* copper zinc manganese sulfide Cu₂ZnMnS₄ [No. 121]: r2SCAN meta-GGA interband ε2 (3 eV) 3.9, interband ε2 (5 eV) 3.0
* calcium yttrium silicide Ca₃Y₃Si₄ [No. 38]: r2SCAN meta-GGA interband ε2 (0.5 eV) 17, interband ε2 (0.75 eV) 13, interband ε2 (1 eV) 15, interband ε2 (1.25 eV) 16, interband ε2 (1.5 eV) 17, interband ε2 (2 eV) 14
* Zr3CBi [Cmcm]: r2SCAN meta-GGA interband ε2 (3 eV) 12, interband ε2 (5 eV) 11
* Ba2RhIr [Amm2]: r2SCAN meta-GGA interband ε2 (3 eV) 11, interband ε2 (5 eV) 5.2
* NiSi₂ (nickel disilicide) [No. 64]: r2SCAN meta-GGA interband ε2 (3 eV) 22, interband ε2 (5 eV) 16
* Sr₂Y₂Si₂O [No. 139]: r2SCAN meta-GGA interband ε2 (3 eV) 7.7, interband ε2 (5 eV) 5.0
* SrHfCu₁₀ intermetallic [No. 47]: r2SCAN meta-GGA interband ε2 (3 eV) 8.5, interband ε2 (5 eV) 6.1
* La₅Zn intermetallic [No. 123]: r2SCAN meta-GGA interband ε2 (0.5 eV) 67, interband ε2 (0.75 eV) 44, interband ε2 (1 eV) 43, interband ε2 (1.25 eV) 40, interband ε2 (1.5 eV) 34, interband ε2 (2 eV) 22
* strontium iridium germanide Sr₃IrGe₃ [No. 63]: r2SCAN meta-GGA interband ε2 (0.5 eV) 13, interband ε2 (0.75 eV) 13, interband ε2 (1 eV) 12, interband ε2 (1.25 eV) 15, interband ε2 (1.5 eV) 18, interband ε2 (2 eV) 15
* SrPdSn₂ intermetallic [No. 63]: r2SCAN meta-GGA interband ε2 (3 eV) 9.5, interband ε2 (5 eV) 5.9
* copper zinc iron oxide Cu₃ZnFe₄O₁₂ [No. 204]: r²SCAN+U interband ε2 (0.5 eV) 14, interband ε2 (0.75 eV) 8.4, interband ε2 (1 eV) 12, interband ε2 (1.25 eV) 12, interband ε2 (1.5 eV) 7.5, interband ε2 (2 eV) 6.3
* CoIrGa₂ intermetallic [No. 225]: r2SCAN meta-GGA interband ε2 (3 eV) 11, interband ε2 (5 eV) 6.9